Zr4SnGe (zirconium tin germanide) (space group #74) by r2SCAN meta-GGA -> volume 22 A^3/atom